| crystal | symmetry | theory | formation energy [eV per atom] |
|---|---|---|---|
| Ho2Mn2Fe2Si2CN | C2/m | DFT-r2SCAN | -0.7 |